Computed values

## LaMnInS3 (space group Pnma)
r2SCAN results
Curie–Weiss temperature: -348 K

## monoclinic Sr2MnTaO6 (space group P21/c)
r²SCAN+U results
Curie–Weiss temperature: -42 K

## BaMn2Se3 (space group Cmcm)
r2SCAN results
Curie–Weiss temperature: -817 K

## trigonal ZnMoF6 (space group P-31c)
r²SCAN+U results
Curie–Weiss temperature: -2.2 K

## monoclinic CaCuP2O7 (space group P21/c)
r²SCAN+U results
Curie–Weiss temperature: -0.54 K

## triclinic C20H16Br2CuN8S2 (space group P-1)
r²SCAN+rVV10 results
Curie–Weiss temperature: -0.87 K

## triclinic Ag2ZnAuF6 (space group P-1)
r2SCAN results
Curie–Weiss temperature: -9.8 K

## trigonal MgInMoF6 (space group P-31c)
r²SCAN+U results
Curie–Weiss temperature: -0.16 K